DFT results

- monoclinic Mg$_{2}$HgZn$_{2}$S$_{5}$ in C2: r²SCAN+rVV10 conventional cell volume 432.8 Å³, number of formula units Z 2, volume per atom 21.64 Å³
- tetragonal BaMg$_{6}$Al$_{2}$ in P4/mmm: PET-OMat-S (machine-learned potential) cell volume V 226.8 Å³, number of atoms in the cell 9
- orthorhombic K$_{5}$Ag$_{3}$O$_{4}$ in Fmm2: DFT-r2SCAN unit cell volume 1118 Å³, number of formula units Z 4
- ScGe3S6H3 in R3m: DFT-PBEsol volume of the conventional unit cell (hexagonal axes) 861.3 Å³, number of atoms in the cell 39, volume per atom 22.08 Å³
- tetragonal IrRh$_{2}$Co$_{4}$Ni in I4/mmm: DFT-r2SCAN conventional cell volume (16 atoms) 198.3 Å³
- monoclinic HfTi$_{3}$N$_{4}$Se$_{2}$ in Cm: DFT-r2SCAN volume of the unit cell 268.6 Å³, number of formula units Z 2
- monoclinic Cd$_{2}$ZnTe$_{3}$ in Cc: r²SCAN+rVV10 conventional cell volume (Z = 4) 774.5 Å³
- orthorhombic MgPdO$_{2}$ in Pmna: DFT-PBE cell volume V 99.14 Å³, number of formula units Z 2